Computed values

CaSc$_2$O$_3$F [#63] / PBEsol / unit cell volume: 333.5 Å³ / number of formula units Z: 4 / volume per atom: 11.91 Å³
KNa$_2$H$_3$ [#12] / r²SCAN+rVV10 / unit cell volume (24 atoms): 394.3 Å³
Tl2Te3 [C2/c] / r²SCAN+rVV10 / unit cell volume (20 atoms): 670.6 Å³ / volume per atom: 33.53 Å³
ZrTi$_2$Pt [#40] / MACE-MPA-0 (machine-learned potential) / unit cell volume: 280.3 Å³ / number of formula units Z: 4
Mn$_4$Pd$_8$MgGaBi$_2$ [#12] / PBEsol / unit cell volume: 510.1 Å³ / number of formula units Z: 2
AuSn$_2$ [#166] / MACE-MPA-0 (machine-learned potential) (remark: doubtful: it relaxed to a cell whose proportions differ from the given one's by over 8%) / unit cell volume (hexagonal axes): 236.1 Å³ / number of formula units Z: 3
TmMn6Ge6 [P6/mmm] / r2SCAN / unit cell volume: 187.3 Å³ / number of formula units Z: 1
WO$_3$ [#221] / r2SCAN / unit cell volume: 54.85 Å³ / number of formula units Z: 1
Na$_4$K$_2$I$_5$Cl [#12] / SevenNet-l3i5 (machine-learned potential) / unit cell volume: 878.2 Å³ / number of atoms in the cell: 24
LiTaPtHg [#216] / rSCAN / unit cell volume (16 atoms): 256.7 Å³
Sn$_2$Te$_5$ [#12] / r2SCAN / unit cell volume (14 atoms): 515.8 Å³
La$_5$PSe$_4$ [#139] / r²SCAN+rVV10 / unit cell volume (Z = 2): 559.6 Å³
Sm$_2$PdP$_2$ [#194] / r2SCAN / unit cell volume: 216.6 Å³ / number of atoms in the cell: 10
Th3P4-type La$_3$Se$_4$ / r²SCAN+rVV10 / unit cell volume (Z = 4): 743.4 Å³
AuCu3-type YIn$_3$ [#221] / LDA / unit cell volume (4 atoms): 91.74 Å³
VFeRhGa [F-43m] / r2SCAN / unit cell volume (16 atoms): 207.5 Å³ / volume per atom: 12.97 Å³
CdPbSTe [#25] / PBEsol / unit cell volume: 115.7 Å³ / number of atoms in the cell: 4
zinc-blende GaP [F-43m] / PBEsol / unit cell volume (8 atoms): 160.6 Å³
Al$_3$NSb$_2$ [#119] / PBE / unit cell volume (Z = 2): 259.1 Å³ / volume per atom: 21.59 Å³
LaYCo$_4$Au$_4$As$_4$ [#6] / PBEsol / unit cell volume: 234.3 Å³ / number of formula units Z: 1 / volume per atom: 16.74 Å³
Sr$_2$ZnSn$_2$OS$_6$ [#113] / optB88-vdW / unit cell volume (24 atoms): 599.8 Å³
orthorhombic NaTaO$_3$ [#62] / MACE-MPA-0+D3(BJ) (machine-learned potential) / unit cell volume (Z = 4): 237.2 Å³ / volume per atom: 11.86 Å³
SrMgGe [#62] / r2SCAN / unit cell volume (Z = 4): 308.4 Å³
Cs2Co3CuAs4 [C222] / r2SCAN / unit cell volume (20 atoms): 453.8 Å³
SrPd$_2$Ge$_2$ [#139] / LDA / unit cell volume (10 atoms): 189.0 Å³
BaCa$_4$Te$_2$Se$_3$ [#8] / HSE06 / unit cell volume: 616.2 Å³ / number of formula units Z: 2
GeSi7 [P-43m] / r2SCAN / unit cell volume (8 atoms): 163.5 Å³
Sc$_2$Sn [#194] / PBEsol / unit cell volume: 131.0 Å³ / number of atoms in the cell: 6
C$_{16}$H$_{19}$BrN$_2$O$_2$ [#4] / r²SCAN+rVV10 / unit cell volume (Z = 2): 716.0 Å³
rock-salt YN [Fm-3m] / HSE06 / unit cell volume: 116.4 Å³ / number of atoms in the cell: 8
CdZn$_5$S$_4$Te$_2$ [#8] / PBEsol / unit cell volume: 543.5 Å³ / number of atoms in the cell: 24
Ba$_3$SbF$_4$ [#164] / r²SCAN+rVV10 / unit cell volume: 198.0 Å³ / number of atoms in the cell: 8 / volume per atom: 24.75 Å³